Calculated properties

CuSe (Cmcm)
functional: r²SCAN
CIE L*: 63
colour parameter a*: -12
CIE b*: 10
chroma (C*ab): 16

Ag2Se2Sr (I4/mmm)
functional: r2SCAN shifted to the HSE06 gap
long-wavelength refractive index: 2.84
electronic dielectric constant: 8.07
refractive index at 589 nm: 3.25
birefringence in the long-wavelength limit: 0.514
Δn at 589 nm: 0.948
direct absorption onset at α = 1 μm⁻¹: 1.49 eV